Q: What does r2SCAN meta-GGA give for a dilute S impurity in L12 FeNi$_{3}$ (#221) (remark: it replaces Fe; with a chemical potential of -0.51 eV for the replaced atom)?
A: The heat of solution from its element is 0.68 eV.

Q: What does r2SCAN meta-GGA give for a dilute P impurity in dimolybdenum carbide (Mo$_{2}$C) (#162) (remark: it replaces C; with a chemical potential of -0.34 eV for the replaced atom)?
A: The heat of solution from its element is 1.00 eV.

Q: What does r2SCAN meta-GGA give for a dilute Si impurity in Nb$_{5}$GaSn$_{2}$ (#140) (remark: it replaces Ga; with a chemical potential of -0.94 eV for the replaced atom)?
A: The heat of solution from its element is -1.62 eV.

Task: estimate the r2SCAN meta-GGA result for a dilute Te impurity in CuAl2-type diiron boride (remark: it replaces Fe; with a chemical potential of -0.19 eV for the replaced atom).
Answer: heat of solution from its element 4.50 eV

Q: What does r2SCAN meta-GGA give for a dilute Cu impurity in MoRu$_{7}$ (#187) (remark: it replaces Ru; with a chemical potential of -0.02 eV for the replaced atom)?
A: The heat of solution from its element is 0.68 eV.

Task: estimate the r2SCAN meta-GGA result for a dilute Y solute in B2 ScAl (Pm-3m) (remark: it replaces Sc; with a chemical potential of -0.3 eV for the replaced atom).
Answer: heat of solution from its element -0.03 eV

Q: What does r2SCAN meta-GGA give for a dilute Cu impurity in Ta$_{4}$N$_{5}$ (#87) (remark: it replaces Ta; with a chemical potential of -1.7 eV for the replaced atom)?
A: The heat of solution from its element is 1.61 eV.

Q: What does r2SCAN+rVV10 give for a dilute Al impurity in ordered InSb$_{0.5}$As$_{0.5}$ (#115) (remark: it replaces In; with a chemical potential of -0.4 eV for the replaced atom)?
A: The heat of solution from its element is -0.60 eV.

Task: estimate the r2SCAN meta-GGA result for the dilute Y$_{\mathrm{Hf}}$ defect in tetragonal hafnium dihydride (remark: with a chemical potential of -0.38 eV for the replaced atom).
Answer: heat of solution from its element -0.81 eV

Task: estimate the r2SCAN meta-GGA result for a dilute Sb solute in TiSi (Cmcm) (remark: it replaces Si; with a chemical potential of -0.54 eV for the replaced atom).
Answer: heat of solution from its element 1.50 eV

Q: What does r2SCAN meta-GGA give for a dilute Sc solute in ErMnNi4 (F-43m) (remark: it replaces Er; with a chemical potential of -1.14 eV for the replaced atom)?
A: The heat of solution from its element is -1.19 eV.

Q: What does r2SCAN meta-GGA give for a dilute Pt solute in L12 MnNi3 (Pm-3m) (remark: it replaces Ni; with a chemical potential of -0.11 eV for the replaced atom)?
A: The heat of solution from its element is -0.57 eV.

Q: What does r2SCAN meta-GGA give for a dilute As impurity in La$_{5}$Ru$_{3}$Al$_{2}$ (#199) (remark: it replaces Al; with a chemical potential of -1.09 eV for the replaced atom)?
A: The heat of solution from its element is -2.39 eV.

Q: What does r2SCAN meta-GGA give for a dilute Co impurity in cubic titanium carbide (remark: it replaces Ti; with a chemical potential of -1.96 eV for the replaced atom)?
A: The heat of solution from its element is 2.57 eV.

Q: What does r2SCAN meta-GGA give for the dilute O$_{\mathrm{N}}$ defect in ordered Zr$_{0.25}$Ti$_{0.75}$N (#221) (remark: with a chemical potential of -2.92 eV for the replaced atom)?
A: The heat of solution from its element is -4.83 eV.

Task: estimate the r2SCAN meta-GGA result for a dilute Co solute in Sr2Cu2O5 (Pbam) (remark: it replaces Cu; with a chemical potential of -0.94 eV for the replaced atom).
Answer: heat of solution from its element -2.86 eV

Task: estimate the r2SCAN meta-GGA result for a dilute Zn impurity in D019 WCo$_{3}$ (remark: it replaces Co; with a chemical potential of 0.0 eV for the replaced atom).
Answer: heat of solution from its element 0.41 eV

Q: What does r2SCAN meta-GGA give for a dilute O solute on C's site in V6C5 (P3112) (remark: with a chemical potential of -1.06 eV for the replaced atom)?
A: The heat of solution from its element is -3.22 eV.

Task: estimate the r2SCAN meta-GGA result for a dilute V solute in Pd8Te (I4/mmm) (remark: it replaces Te; with a chemical potential of -1.25 eV for the replaced atom).
Answer: heat of solution from its element -1.46 eV

Task: estimate the r2SCAN meta-GGA result for a dilute Ni impurity in ditantalum nitride (Ta$_{2}$N) (#162) (remark: it replaces Ta; with a chemical potential of -0.39 eV for the replaced atom).
Answer: heat of solution from its element 1.92 eV

Q: What does r2SCAN meta-GGA give for a dilute Cu impurity in dichromium nitride (Cr$_{2}$N) (#162) (remark: it replaces Cr; with a chemical potential of 0.0 eV for the replaced atom)?
A: The heat of solution from its element is 1.24 eV.

Q: What does r2SCAN meta-GGA give for a dilute As impurity in monoclinic Ni$_{4}$B$_{3}$ (remark: it replaces B; with a chemical potential of -0.23 eV for the replaced atom)?
A: The heat of solution from its element is 1.81 eV.

Task: estimate the r2SCAN meta-GGA result for a dilute P impurity in Y$_{2}$RhSi$_{2}$ (#12) (remark: it replaces Si; with a chemical potential of -1.41 eV for the replaced atom).
Answer: heat of solution from its element -2.38 eV

Q: What does r2SCAN meta-GGA give for a dilute Si solute in ScZrMo4 (F-43m) (remark: it replaces Mo; with a chemical potential of 0.0 eV for the replaced atom)?
A: The heat of solution from its element is -1.22 eV.